BRuV (P-62m, no. 189); r2SCAN; average interband ε₂ between 800 and 2500 nm 31